Task: estimate the r²SCAN result for Rh$_2$Fe$_3$ [I4/mmm].
Answer: unit cell volume 130.8 Å³ and number of atoms in the cell 10

Task: estimate the r²SCAN result for Al$_4$Ag$_3$Co [C222].
Answer: unit cell volume (Z = 2) 241.0 Å³